DFT results

Crystal & Symmetry & Case & Method & Energy difference ΔE with respect to the unstrained lattice [meV/atom] & avg. in-plane stress (+ = tension) [GPa] \\
\hline
tetragonal AlBAs2 & No. 115 & (001)-plane biaxial strain: +1% & AM05 & 1.836 & 1.601 \\